monoclinic Sr-La-Rh compound SrLa₂Rh₂ (space group C2/m) was studied in r2SCAN, where its color coordinate L* equals 73, its CIELAB a* equals 2, its CIELAB yellow-blue coordinate b* equals -2 and its CIELAB chroma C* equals 3.
tetragonal iron palladium silicide FePdSi (space group P4/nmm) was studied in r2SCAN, where its color coordinate L* equals 74, its CIELAB a* equals 6, its CIELAB yellow-blue coordinate b* equals 0.00 and its CIELAB chroma C* equals 6.
Within r2SCAN, hexagonal Tb-Ni-Zn compound TbNiZn (space group P-62m) is found to have a color coordinate L* of 79, a CIELAB a* of 2, a CIELAB yellow-blue coordinate b* of -2 and a CIELAB chroma C* of 3.
Within r2SCAN, tetragonal lanthanum platinum phosphide La₂Pt₄P₃ (space group I-4m2) is found to have a color coordinate L* of 70, a CIELAB a* of 4, a CIELAB yellow-blue coordinate b* of -4 and a CIELAB chroma C* of 5.